- Au3O2(CO3)2 [#14]: r2SCAN meta-GGA mean electron mass 3.20 electron masses
- AlN [Fm-3m], -2% biaxial strain in the (110) plane: GW (G0W0@LDA) calculated band gap 5.97 eV [measured: AlN (phase not stated): band gap 6.0 eV (gate dielectric)]
- TlDyTe2 [#166], (10-14) facet, Te-terminated, with TlDy beneath: r²SCAN+rVV10 outer atoms move out from slab middle (Te) 0.03 Å
- UCoB4 [Pbam]: r2SCAN meta-GGA states at the Fermi level per eV per atom of its element (U 6d) 0.15, states at the Fermi level per eV per atom of its element (U 5f) 1.41, states at the Fermi level per eV per atom of its element (Co 3d) 0.37, states at the Fermi level per eV per atom of its element (B 2p) 0.050
- NaBeB3O6 [#33], mobile holes (h⁺): r²SCAN+SOC (remark: The holes are so heavy that they may hop rather than move in bands, which the calculation assumes) Seebeck coefficient at 300 K (doping 1e+18 per cm³) 775 μV/K, Seebeck coefficient at 300 K (doping 1e+19 per cm³) 576 μV/K, Seebeck coefficient at 300 K (doping 1e+20 per cm³) 378 μV/K, Seebeck coefficient at 300 K (doping 1e+21 per cm³) 177 μV/K
- hexagonal FeInO3: r2SCAN meta-GGA net moment 0.00 μB per atom
- Y2S2Se [#71]: PET-OMAD-S (machine-learned potential) lowest optical phonon at the zone centre (negative if imaginary) 55.72 cm⁻¹
- Fr2SnO3 [Cmcm]: r2SCAN meta-GGA energy above hull 0.0 meV/atom, density 7.51 g/cm³, formation energy with spin-orbit coupling -1.678 eV/atom
- Ti2Al [Immm]: HSE06 hybrid DFT (remark: doubtful: it includes the strain energy of another functional's geometry) energy of formation -0.32 eV per atom
- RbHClF [#46]: HSE06 hybrid DFT calculated least direct gap 6.41 eV, calculated band gap with spin-orbit coupling 6.40 eV
- Sr2Ag2Sn3 [#63]: r²SCAN+rVV10 shear modulus 31 GPa, Young's modulus 78 GPa
- TeS7Cl2 [#62]: r²SCAN+rVV10 energy above hull 0.0 meV/atom, cohesive energy 2.88 eV/atom, density 2.67 g/cm³, formation energy with spin-orbit coupling -0.210 eV/atom